{"compound": "LaPt5Al2", "space_group": "I4/mmm", "method": "PBEsol", "cell volume [Å³]": 260.4, "number of formula units Z": 2}
{"compound": "orthorhombic Ag₂CuAl₂", "space_group": "No. 71", "method": "EAM (force field)", "remark": "doubtful: it relaxed to a cell whose proportions differ from the given one's by over 8%", "conventional cell volume [Å³]": 159.1, "number of atoms in the cell": 10, "volume per atom [Å³]": 15.91}
{"compound": "cubic Cu₄SnP₄", "space_group": "No. 215", "method": "r²SCAN", "unit-cell volume [Å³]": 162.7, "number of formula units Z": 1}
{"compound": "LaScNi4", "space_group": "F-43m", "method": "r²SCAN", "conventional cell volume (24 atoms) [Å³]": 356.6, "volume per atom [Å³]": 14.86}